We ran r²SCAN on Ni3Sn-type Ti3In and found that its phonon-limited resistivity at 300 K along the best direction in r2SCAN, with any correction for spin-orbit coupling is 44.98 μΩ cm.